Simulation summary

DFT-r2SCAN predicts that monoclinic In2S6TiZr2 (#12) has a Bader partial charge averaged over In sites of 0.76 e, a Bader partial charge averaged over Zr sites of 2.07 e, a Bader partial charge averaged over Ti sites of 1.66 e and a Bader partial charge averaged over S sites of -1.22 e.

r²SCAN+rVV10 predicts that tetragonal BaPZr (#129) has a Bader partial charge averaged over Ba sites of 0.97 e, a Bader partial charge averaged over Zr sites of 1.02 e and a Bader partial charge averaged over P sites of -1.99 e.

DFT-r2SCAN predicts that Ba2ThPoO6 (R-3) has a Bader partial charge averaged over Ba sites of 1.58 e, a Bader partial charge averaged over Th sites of 2.67 e, a Bader partial charge averaged over Po sites of 2.36 e and a Bader partial charge averaged over O sites of -1.37 e.

DFT-r2SCAN predicts that orthorhombic PdRhRuTa (#47) has a Bader partial charge averaged over Ta sites of 1.53 e, a Bader partial charge averaged over Ru sites of -0.40 e, a Bader partial charge averaged over Rh sites of -0.57 e and a Bader partial charge averaged over Pd sites of -0.56 e.

DFT-r2SCAN gives SnGe2Si (I-42d) a Bader partial charge averaged over Sn sites of 0.36 e, a Bader partial charge averaged over Ge sites of -0.36 e and a Bader partial charge averaged over Si sites of 0.36 e.

DFT-r2SCAN gives monoclinic Nb2Se4Ta (#12) a Bader partial charge averaged over Ta sites of 1.54 e, a Bader partial charge averaged over Nb sites of 1.18 e and a Bader partial charge averaged over Se sites of -0.98 e.

DFT-r2SCAN gives hexagonal Al5Ba5P (#187) a Bader partial charge averaged over Ba sites of 1.07 e, a Bader partial charge averaged over Al sites of -0.68 e and a Bader partial charge averaged over P sites of -1.95 e.

DFT-r2SCAN gives orthorhombic Mg5Sn2Sr (#71) a Bader partial charge averaged over Sr sites of 1.36 e and a Bader partial charge averaged over Sn sites of -3.12 e.

DFT-r2SCAN gives monoclinic InNZr3 (#12) a Bader partial charge averaged over Zr sites of 0.94 e, a Bader partial charge averaged over In sites of -0.88 e and a Bader partial charge averaged over N sites of -1.93 e.

DFT-r2SCAN gives hexagonal AsSc6Sn2 (#189) a Bader partial charge averaged over Sc sites of 1.24 e, a Bader partial charge averaged over Sn sites of -2.45 e and a Bader partial charge averaged over As sites of -2.51 e.

r²SCAN+U gives Na2VF5 (C2/c) a Bader partial charge averaged over Na sites of 0.91 e, a Bader partial charge averaged over V sites of 2.12 e and a Bader partial charge averaged over F sites of -0.79 e.

DFT-r2SCAN gives Ba2YHfO6 (Fm-3m) a Bader partial charge averaged over Ba sites of 1.59 e, a Bader partial charge averaged over Y sites of 2.20 e, a Bader partial charge averaged over Hf sites of 2.67 e and a Bader partial charge averaged over O sites of -1.34 e.

DFT-r2SCAN gives orthorhombic Au5Mg6Zn (#71) a Bader partial charge averaged over Mg sites of 1.61 e, a Bader partial charge averaged over Au sites of -1.79 e and a Bader partial charge averaged over Zn sites of -0.72 e.

r²SCAN+rVV10 gives orthorhombic AgSrTe3Y (#63) a Bader partial charge averaged over Ag sites of -0.03 e, a Bader partial charge averaged over Sr sites of 1.50 e, a Bader partial charge averaged over Y sites of 1.87 e and a Bader partial charge averaged over Te sites of -1.11 e.

DFT-r2SCAN gives cubic Ba2BiO6Sb (#201) a Bader partial charge averaged over Ba sites of 1.60 e, a Bader partial charge averaged over Bi sites of 2.01 e, a Bader partial charge averaged over Sb sites of 3.01 e and a Bader partial charge averaged over O sites of -1.37 e.

DFT-r2SCAN gives tetragonal CrCu4Te4 (#121) a Bader partial charge averaged over Cu sites of 0.19 e, a Bader partial charge averaged over Cr sites of 0.91 e and a Bader partial charge averaged over Te sites of -0.42 e.

DFT-r2SCAN predicts that Ti2Pt3Al (Cmmm) has a Bader partial charge averaged over Ti sites of 1.44 e, a Bader partial charge averaged over Pt sites of -1.63 e and a Bader partial charge averaged over Al sites of 2.01 e.

DFT-r2SCAN predicts that trigonal ordered Cs1.5Na0.5WO4 (#164) has a Bader partial charge averaged over Cs sites of 0.88 e, a Bader partial charge averaged over Na sites of 0.91 e, a Bader partial charge averaged over W sites of 2.86 e and a Bader partial charge averaged over O sites of -1.16 e.

DFT-r2SCAN predicts that monoclinic AlNi5 (#12) has a Bader partial charge averaged over Ni sites of -0.41 e and a Bader partial charge averaged over Al sites of 2.06 e.

r²SCAN+rVV10 gives monoclinic GeTe3TlV (#11) a Bader partial charge averaged over Tl sites of 0.50 e, a Bader partial charge averaged over Ge sites of 0.27 e, a Bader partial charge averaged over V sites of 1.16 e and a Bader partial charge averaged over Te sites of -0.64 e.

DFT-r2SCAN gives Rh2SnSb (P21/m) a Bader partial charge averaged over Rh sites of -0.58 e, a Bader partial charge averaged over Sn sites of 0.64 e and a Bader partial charge averaged over Sb sites of 0.53 e.

DFT-r2SCAN gives NbFeB4 (P6/mmm) a Bader partial charge averaged over Nb sites of 1.46 e, a Bader partial charge averaged over Fe sites of 0.77 e and a Bader partial charge averaged over B sites of -0.56 e.

DFT-r2SCAN predicts that Ir2SnSi (Pmmn) has a Bader partial charge averaged over Ir sites of -1.21 e, a Bader partial charge averaged over Sn sites of 0.88 e and a Bader partial charge averaged over Si sites of 1.54 e.

DFT-r2SCAN predicts that URuSb (P-62m) has a Bader partial charge averaged over U sites of 1.38 e, a Bader partial charge averaged over Ru sites of -1.01 e and a Bader partial charge averaged over Sb sites of -0.37 e.